DFT results

When Y₂PaFe₂ (C2/c, no. 15) is calculated with r2SCAN, the unit cell volume (20 atoms) is 433.8 Å³.
When TlInSn₂Bi₂ (Cm, no. 8) is calculated with PBEsol, the unit cell volume is 1360 Å³, the number of formula units Z is 8 and the volume per atom is 28.33 Å³.
When KTa₃S₆ (P6̄2m, no. 189) is calculated with vdW-DF3-opt2, the unit cell volume (10 atoms) is 231.5 Å³ and the volume per atom is 23.15 Å³.
When FeSi-type RuSi is calculated with CHGNet 0.3.0 (machine-learned potential), the conventional cell volume is 105.0 Å³ and the number of formula units Z is 4.
When Pb₅C₃Ge₂ (P3m1, no. 156) is calculated with PBEsol, the unit cell volume (10 atoms) is 226.7 Å³.
We ran MACE-MPA-0 (machine-learned potential) on TaNb₂WC₂ (P3m1, no. 156) and found that its cell volume (Z = 2) is 163.1 Å³.
When Na₂SrCdAs₂ (Pmc2₁, no. 26) is calculated with r²SCAN+rVV10, the cell volume V is 295.8 Å³ and the number of atoms in the cell is 12.
We ran HSE06 on Zr2MnFeRu4 (I4/mmm) and found that its conventional cell volume is 245.3 Å³ and its number of atoms in the cell is 16.
We ran PBE+D3(BJ) on Ga₆SeS₅ (Cm, no. 8) and found that its unit cell volume (Z = 2) is 534.9 Å³.
We ran MACE-MPA-0 (machine-learned potential) on La₄Ag₃Au (P4/mmm, no. 123) and found that its cell volume (8 atoms) is 223.0 Å³.
When RbTlI2 (R3m) is calculated with r2SCAN, the unit cell volume (hexagonal axes) is 567.8 Å³ and the number of atoms in the cell is 12.
When PdNiSi (F4̄3m, no. 216) is calculated with vdW-DF-cx, the conventional cell volume (12 atoms) is 172.0 Å³ and the volume per atom is 14.33 Å³.
We ran PET-OMAD-S (machine-learned potential) on Na₂ZnSiS₄ (I4̄, no. 82) and found that its volume of the conventional unit cell (16 atoms) is 347.9 Å³.
When ScAlO₃ (Pm3̄m, no. 221) is calculated with LDA, the conventional cell volume (Z = 1) is 45.88 Å³.
We ran HISS on AgNi₂IO₆ (R3, no. 146) (remark: not the ground state) and found that its cell volume V (hexagonal axes) is 343.5 Å³ and its number of atoms in the cell is 30.
When ZrGeTe₄ (Cmc2₁, no. 36) is calculated with r²SCAN+rVV10, the unit-cell volume is 719.0 Å³ and the number of formula units Z is 4.